{"compound": "monoclinic Th2Os2Ge2C", "space_group": "C2/m", "method": "r2SCAN", "formation energy [eV/atom]": -0.60}
{"compound": "tetragonal ZnCrAsO6", "space_group": "P4_2nm", "method": "r²SCAN+U", "volume [Å³/atom]": 9.6}
{"compound": "cubic Cs2AgCmI6", "space_group": "Fm-3m", "method": "r²SCAN+rVV10", "distance to the next valence band of its spin [eV]": 0.01}
{"compound": "monoclinic actinium mercury oxide Ac2HgO4", "space_group": "C2/m", "method": "r2SCAN", "electron density of states mass [m_e]": 0.96, "effective density of conduction states at 300 K [per cm³]": 2.4e+19, "distance to the next conduction band [eV]": 1.23, "hole mass [m_e]": 7.7, "hole density of states mass [m_e]": 11, "effective density of valence states at 300 K [per cm³]": 9.7e+20}
{"compound": "delafossite copper indium oxide", "space_group": "R-3m", "method": "HSE06 with spin–orbit coupling", "undoped Seebeck coefficient (900 K) [μV/K]": -577}
{"compound": "rhombohedral lithium aluminum tin oxide LiAlSn2O6", "space_group": "R3", "method": "LDA", "remark": "doubtful: it includes the strain energy of another functional's geometry", "formation energy [eV/atom]": -2.40}
{"compound": "trigonal YRhTeO6", "space_group": "P-31c", "system": "at a temperature of 600 K", "method": "r2SCAN", "lattice thermal conductivity [W/(m K)]": 6.5, "isotopically pure lattice thermal conductivity [W/(m K)]": 6.5, "lattice thermal conductivity in 100 nm grains [W/(m K)]": 4.7, "lattice thermal diffusivity [mm²/s]": 2.1, "isochoric heat capacity [MJ/(m³ K)]": 3.03, "heat capacity weighted anharmonic linewidth percent of frequency": 1.6}
{"compound": "orthorhombic Cu2GeTe2Se", "space_group": "Imm2", "method": "r²SCAN+rVV10", "colour CIELAB (L*)": 60, "colour CIELAB (a*)": 1, "colour CIELAB (b*)": -7, "colour CIELAB (C*)": 7}
{"compound": "orthorhombic silver cadmium gallium sulfide AgCd2GaS4", "space_group": "Pmn2_1", "method": "r2SCAN", "electrons per atom (filled shells, Ag 4d)": 9.9, "band centre from the valence band top (filled shells, Ag 4d) [eV]": -2.51, "electrons per atom (filled shells, Cd 4d)": 10, "band centre from the valence band top (filled shells, Cd 4d) [eV]": -7.91, "electrons per atom (filled shells, Ga 4s)": 0.9, "band centre from the valence band top (filled shells, Ga 4s) [eV]": -8.08}
{"compound": "orthorhombic Y-Zn-Al compound Y3Zn2Al3", "space_group": "Cmcm", "method": "r2SCAN", "calculated band gap [eV]": 0.00}
{"compound": "Cu2CdGeTe2S2", "space_group": "Fmm2", "system": "holes", "method": "r²SCAN with spin–orbit coupling", "remark": "The undoped crystal's own electrons and holes change the coefficient by 10 μV/K or more up to 10¹⁸ per cm³ at 300 K, up to 10¹⁹ at 600 K and up to 10²⁰ at 900 K, and the second set's often at heavier doping and lower temperature too. Those values, of which some even have their sign reversed, hang on the gap, and on giving electrons and holes the same relaxation time. r2SCAN usually makes a gap too narrow. HSE06 gives these bands a gap of 0.72 eV", "Seebeck coefficient at 900 K (doping 1e+18 per cm³) [μV/K]": -62, "Seebeck coefficient at 900 K (doping 1e+19 per cm³) [μV/K]": -4, "Seebeck coefficient at 900 K (doping 1e+20 per cm³) [μV/K]": 256, "Seebeck coefficient at 900 K (doping 1e+21 per cm³) [μV/K]": 145}
{"compound": "cubic AlTi4Se4S4", "space_group": "F-43m", "method": "HSE06", "calculated least direct gap [eV]": 1.25}